Computed values

PBE gives RhCuAl2 in P4/mmm an E_f of -0.6 eV atom⁻¹.

PBE predicts that PtAu in P4/mmm has a mean atomic volume of 17 Å^3/atom.